MnSn₆ [Cmcm]
functional: PBEsol
volume of the conventional unit cell (28 atoms): 672.0 Å³